DFT results

cubic Nb6IrPt (Pm-3, No. 200); r2SCAN; bulk modulus 225 GPa
rhombohedral Bi3InS6 (R3m, No. 160), +4.5% equibiaxial strain in (0001); r2SCAN+D3(BJ); frequency of the lowest Γ-point optical mode (negative values denote imaginary frequencies) 17.13 cm⁻¹
orthorhombic CrSnO(BO3) (Pnma, No. 62); r2SCAN+U; bulk modulus 97 GPa
tetragonal ordered ZrNiCuGa0.5Al0.5 (P-4m2, No. 115); r2SCAN; EFG V_zz (Ni) 0.34 ×10²¹ V/m²; quadrupole asymmetry parameter for nickel 0.94; Ni quadrupolar coupling magnitude 1.35 MHz; highest-frequency Ni NQR line 0.765 MHz; EFG V_zz (Cu) -0.37 ×10²¹ V/m²; quadrupole asymmetry parameter for copper 0.97
triclinic AlPOTe2Se (P1, No. 1); r2SCAN; effective mass of electrons 0.80 m0
rhombohedral ordered Ta0.75Nb0.25Fe2 (R3m, No. 160); r2SCAN; shear modulus G 99.7 GPa; Young's modulus 255 GPa; Poisson's ratio (μ) 0.28; ρ 11.1 g/cm³; B 194 GPa; universal elastic anisotropy (A_U) 0.15
cubic RuPdGaAl (F-43m, No. 216); PBEsol; electronic density of states near the Fermi level (within about 0.4 eV) 0.355 states/eV per atom
monoclinic Ni3Cu (C2/m, No. 12), (20-1)-oriented surface, outermost layer half a layer of Cu, subsurface Ni; r2SCAN; magnetic moment within the atomic spheres of the uppermost Ni atoms 0.86 μB